r²SCAN run on Nb11Ru (space group Immm), -1.5% uniaxial strain along [010] finished: distance from Nb to its farthest first-shell neighbor = 3.349 Å, mean lateral strain ε_lat = 0.499 %